First-principles data

HfZr3CN3 in Amm2 by DFT-PBE => unit-cell volume 196.3 Å³, number of atoms in the cell 16
SnSi3 in R3m by RPBE => unit-cell volume (hexagonal axes) 296.4 Å³, number of formula units Z 3